Computed values

- AgZn intermetallic (P6̄m2): DFT (LDA) conventional cell volume 29.45 Å³, number of formula units Z 1
- BaSrZr₂O₆ (barium strontium zirconium oxide) (Cmmm): SevenNet-l3i5 (machine-learned potential) conventional cell volume 299.5 Å³, number of formula units Z 2